DFT (r2SCAN) run on BaMgZn2 (space group #62) finished: unscreened Drude ħω_p = 2.92 eV, lowest unscreened intraband plasma energy over electric-field directions = 2.56 eV, lowest plasmon frequency = 9.78 eV, plasmonic FOM (−Re ε/Im ε) at 633 nm = 0.56, solar-weighted absorptance of an optically thick sample = 34 %, VLT (10 nm film) = 29 %
DFT (r2SCAN) run on ScPd5B (space group #123) finished: unscreened Drude ħω_p = 4.00 eV, lowest unscreened intraband plasma energy over electric-field directions = 3.71 eV, lowest plasmon frequency = 9.39 eV, solar-weighted absorptance of an optically thick sample = 47 %, VLT (10 nm film) = 19 %, width of the energy range where the principal components of Re ε differ in sign = 0.00 eV
DFT (r2SCAN) run on ScCo2CP (space group #63) finished: unscreened Drude ħω_p = 2.87 eV, lowest unscreened intraband plasma energy over electric-field directions = 2.75 eV, lowest plasmon frequency = 19.95 eV, solar-weighted absorptance of an optically thick sample = 47 %, VLT (10 nm film) = 24 %, width of the energy range where the principal components of Re ε differ in sign = 0.00 eV
r2SCAN+rVV10 run on Sn2BiAs (space group R-3m) finished: unscreened Drude ħω_p = 8.57 eV, lowest unscreened intraband plasma energy over electric-field directions = 8.26 eV, lowest plasmon frequency = 14.94 eV, plasmonic FOM (−Re ε/Im ε) at 633 nm = 1.7, solar-weighted absorptance of an optically thick sample = 15 %, VLT (10 nm film) = 15 %
r2SCAN+rVV10 run on BiPtTe (space group #156) finished: unscreened Drude ħω_p = 5.89 eV, lowest unscreened intraband plasma energy over electric-field directions = 4.69 eV, lowest plasmon frequency = 17.79 eV, solar-weighted absorptance of an optically thick sample = 37 %, VLT (10 nm film) = 16 %, width of the energy range where the principal components of Re ε differ in sign = 0.00 eV
DFT (r2SCAN) run on V3W2Ru (space group P4/mmm) finished: unscreened Drude ħω_p = 6.02 eV, lowest unscreened intraband plasma energy over electric-field directions = 5.73 eV, lowest plasmon frequency = 12.08 eV, solar-weighted absorptance of an optically thick sample = 36 %, VLT (10 nm film) = 13 %, width of the energy range where the principal components of Re ε differ in sign = 0.00 eV
DFT (r2SCAN) run on Ta6CrRu (space group #139) finished: unscreened Drude ħω_p = 5.75 eV, lowest unscreened intraband plasma energy over electric-field directions = 4.37 eV, lowest plasmon frequency = 22.70 eV, plasmonic FOM (−Re ε/Im ε) at 633 nm = 0.01, solar-weighted absorptance of an optically thick sample = 37 %, VLT (10 nm film) = 19 %
r2SCAN+rVV10 run on CaLa2Te3 (space group #164) finished: unscreened Drude ħω_p = 3.03 eV, lowest unscreened intraband plasma energy over electric-field directions = 1.53 eV, lowest plasmon frequency = 1.53 eV, transparency bandwidth above the plasmon resonance = 0.00 eV, solar-weighted absorptance of an optically thick sample = 62 %, VLT (10 nm film) = 74 %
DFT (r2SCAN) run on TaRu2 (space group #62) finished: unscreened Drude ħω_p = 3.60 eV, lowest unscreened intraband plasma energy over electric-field directions = 2.61 eV, lowest plasmon frequency = 11.59 eV, solar-weighted absorptance of an optically thick sample = 40 %, VLT (10 nm film) = 12 %, width of the energy range where the principal components of Re ε differ in sign = 0.00 eV
DFT (r2SCAN) run on TaNbPd (space group I4mm) finished: unscreened Drude ħω_p = 5.78 eV, lowest unscreened intraband plasma energy over electric-field directions = 5.29 eV, lowest plasmon frequency = 15.34 eV, plasmonic FOM (−Re ε/Im ε) at 633 nm = 0.18, solar-weighted absorptance of an optically thick sample = 36 %, VLT (10 nm film) = 17 %
DFT (r2SCAN) run on Hf6MoPt (space group I4/mmm) finished: unscreened Drude ħω_p = 3.51 eV, lowest unscreened intraband plasma energy over electric-field directions = 2.69 eV, lowest plasmon frequency = 16.99 eV, solar-weighted absorptance of an optically thick sample = 41 %, VLT (10 nm film) = 23 %, width of the energy range where the principal components of Re ε differ in sign = 0.00 eV
DFT (r2SCAN) run on Ca2Pt3AgSn4 (space group #115) finished: unscreened Drude ħω_p = 4.79 eV, lowest unscreened intraband plasma energy over electric-field directions = 3.20 eV, lowest plasmon frequency = 12.42 eV, plasmonic FOM (−Re ε/Im ε) at 633 nm = 0.69, solar-weighted absorptance of an optically thick sample = 36 %, VLT (10 nm film) = 39 %